First-principles data

| Formula | Symmetry | Functional | Remark | Net moment [μB/formula unit] |
|---|---|---|---|---|
| cubic Cr2Ca6O | Fm-3m | DFT-r2SCAN | not the ground state | 9.15 |